Simulation summary

crystal & space group & theory & conventional cell volume [Å³] & number of formula units Z & volume per atom [Å³] \\
\hline
In7GaP2As6 & Pmm2, #25 & PET-OMat-S (machine-learned potential) & 449.4 & 1 & 28.08 \\